{"compound": "rutile SnO2", "space_group": "P42/mnm", "system": "F on O's site next to F on O's site", "method": "HSE06", "remark": "shallow levels aren't counted", "only stable charge state [e]": 2}